With r2SCAN meta-GGA, we obtain for Al₃Pd₂Pr(11-21) surface (space group P6/mmm) a vacuum work function of 3.99 eV. Calculations on PtMgLa(10-10) surface (space group P-62m) with r2SCAN meta-GGA yield a vacuum work function of 2.67 eV. Calculations on FePrSi₂(001) surface (space group P2₁/m) with r2SCAN meta-GGA yield a vacuum work function of 4.31 eV. With r2SCAN meta-GGA, we obtain for tetragonal Pt₂Si(100) surface (9.8 Å thin film) a vacuum work function of 5.23 eV. In the lab, Pt2Si (I4/mmm) shows a work function of 5.6 eV.